| Crystal | Space group | Case | Functional | Mean dopant–neighbour distance over the 6 closest atoms [Å] | Relative change in mean atomic volume [%] |
|---|---|---|---|---|---|
| ordered PbS0.5Se0.5 | Pmmm, #47 | bromine substituting for sulfur (Br_S) (site 1 of 2), 1 out of 6 | r²SCAN | 3.236 | 2.154 |